Calculated properties

| compound | symmetry | system | method | result |
|---|---|---|---|---|
| AlSn2TaO6 | #225 | using the ScSn2TaO6 cell parameters | PBEsol | strong optical absorption onset E_onset at 10 μm⁻¹ 3.037 eV; R at 589 nm 27.73 %; real part of the complex refractive index at 589 nm 3.209; real part of the complex refractive index at 193 nm 1.414; extinction coefficient k at 193 nm 2.012 |
| fergusonite LuNbO4 | C2/c | +1.5% biaxial strain in the (001) plane | PBEsol | strong optical absorption onset E_onset at 10 μm⁻¹ 4.171 eV; R at 589 nm 16.45 %; real part of the complex refractive index at 589 nm 2.365; extinction coefficient k at 589 nm 0.000; real part of the complex refractive index at 193 nm 2.643; extinction coefficient k at 193 nm 0.915 |
| Ag3P11 | Cm | - | MN15-L | strong optical absorption onset E_onset at 10 μm⁻¹ 2.137 eV; R at 589 nm 35.11 %; real part of the complex refractive index at 589 nm 3.857; extinction coefficient k at 589 nm 0.432; real part of the complex refractive index at 193 nm 1.928; extinction coefficient k at 193 nm 2.171 |
| Ga2SiSe | #122 | applied [100]–[001] shear of +4.5% | r2SCAN+D3(BJ) | strong optical absorption onset E_onset at 10 μm⁻¹ 2.022 eV; R at 589 nm 40.99 %; real part of the complex refractive index at 589 nm 4.450; extinction coefficient k at 589 nm 0.682; real part of the complex refractive index at 193 nm 1.313; extinction coefficient k at 193 nm 2.559 |
| ordered Hg0.2Mg0.8S | #82 | - | r2SCAN | strong optical absorption onset E_onset at 10 μm⁻¹ 3.563 eV; R at 589 nm 15.44 %; real part of the complex refractive index at 589 nm 2.294; extinction coefficient k at 589 nm 0.000; real part of the complex refractive index at 193 nm 2.748; extinction coefficient k at 193 nm 1.457 |
| 3R-copper(I) aluminate | - | - | TASK | strong optical absorption onset E_onset at 10 μm⁻¹ 3.352 eV; R at 589 nm 14.93 %; real part of the complex refractive index at 589 nm 2.260; extinction coefficient k at 589 nm 0.000; real part of the complex refractive index at 193 nm 1.617; extinction coefficient k at 193 nm 0.445 |
| Ag4C4N4Te3S | #6 | ε_biax = +4.5% in the (001) plane, all other strains zero | GW (G0W0@HSE06) | strong optical absorption onset E_onset at 10 μm⁻¹ 3.952 eV; R at 589 nm 11.68 %; real part of the complex refractive index at 589 nm 2.038; real part of the complex refractive index at 193 nm 2.269; extinction coefficient k at 193 nm 1.486 |
| BaPb2Te3 | P-3m1 | +1% biaxial strain in the (0001) plane | GW (G0W0@HSE06) | strong optical absorption onset E_onset at 10 μm⁻¹ 2.461 eV; R at 589 nm 37.31 %; real part of the complex refractive index at 589 nm 4.138; extinction coefficient k at 589 nm 0.047; real part of the complex refractive index at 193 nm 0.830; extinction coefficient k at 193 nm 1.337 |
| Ag2Bi2ZrO4Se2 | #139 | ε_biax = +1.5% in the (001) plane, all other strains zero | r2SCAN | strong optical absorption onset E_onset at 10 μm⁻¹ 1.851 eV; R at 589 nm 33.15 %; real part of the complex refractive index at 589 nm 3.457; real part of the complex refractive index at 193 nm 1.854; extinction coefficient k at 193 nm 1.838 |
| Ca2TeSe2 | #139 | using the Ba2TeSe2 cell parameters | PBE0 | strong optical absorption onset E_onset at 10 μm⁻¹ 3.413 eV; R at 589 nm 20.24 %; real part of the complex refractive index at 589 nm 2.635; extinction coefficient k at 589 nm 0.000; real part of the complex refractive index at 193 nm 1.657; extinction coefficient k at 193 nm 1.507 |
| In5As3S3 | #25 | - | B1WC | strong optical absorption onset E_onset at 10 μm⁻¹ 2.622 eV; R at 589 nm 26.18 %; real part of the complex refractive index at 589 nm 3.065; extinction coefficient k at 589 nm 0.290; real part of the complex refractive index at 193 nm 1.797; extinction coefficient k at 193 nm 2.097 |
| K2MgCl2I2 | #139 | - | GW (G0W0@PBEsol) | strong optical absorption onset E_onset at 10 μm⁻¹ 7.126 eV; R at 589 nm 6.886 %; real part of the complex refractive index at 589 nm 1.712; extinction coefficient k at 589 nm 0.000; real part of the complex refractive index at 193 nm 2.084; extinction coefficient k at 193 nm 0.079 |
| Ca3Sn2GeF18 | R32 | - | GW (G0W0@r2SCAN) | strong optical absorption onset E_onset at 10 μm⁻¹ 10.80 eV; R at 589 nm 2.160 %; real part of the complex refractive index at 589 nm 1.345; extinction coefficient k at 589 nm 0.000; real part of the complex refractive index at 193 nm 1.387; extinction coefficient k at 193 nm 0.000 |
| LuKF4 | #123 | - | HSE03 | strong optical absorption onset E_onset at 10 μm⁻¹ 9.917 eV; R at 589 nm 4.002 %; real part of the complex refractive index at 589 nm 1.500; extinction coefficient k at 589 nm 0.000; real part of the complex refractive index at 193 nm 1.586; extinction coefficient k at 193 nm 0.000 |
| rhombohedral Ba2BiSbO6 | - | -1% (0001) biaxial strain | QSGW | strong optical absorption onset E_onset at 10 μm⁻¹ 4.969 eV; R at 589 nm 12.35 %; real part of the complex refractive index at 589 nm 2.084; extinction coefficient k at 589 nm 0.000; real part of the complex refractive index at 193 nm 2.489; extinction coefficient k at 193 nm 0.618 |
| Bi2S3 (bismuth trisulfide) | #11 | - | r2SCAN | strong optical absorption onset E_onset at 10 μm⁻¹ 2.228 eV; R at 589 nm 38.07 %; real part of the complex refractive index at 589 nm 4.200; extinction coefficient k at 589 nm 0.298; real part of the complex refractive index at 193 nm 1.011; extinction coefficient k at 193 nm 1.554 |
| PoBiBr | #156 | - | HSE06+D3 | strong optical absorption onset E_onset at 10 μm⁻¹ 2.178 eV; R at 589 nm 36.04 %; real part of the complex refractive index at 589 nm 3.960; extinction coefficient k at 589 nm 0.405; real part of the complex refractive index at 193 nm 0.640; extinction coefficient k at 193 nm 1.677 |
| wolframite-type nickel(II) molybdate | - | - | HSE06 | strong optical absorption onset E_onset at 10 μm⁻¹ 3.735 eV; R at 589 nm 19.92 %; real part of the complex refractive index at 589 nm 2.612; extinction coefficient k at 589 nm 0.000; real part of the complex refractive index at 193 nm 2.093; extinction coefficient k at 193 nm 1.471 |